Compound; Symmetry; Case; Functional; ω at 50% κph accumulation [cm-1]; ω at 90% κph accumulation [cm-1]
CaTi2SnO6; Amm2; at 600 K; DFT-r2SCAN; 74; 469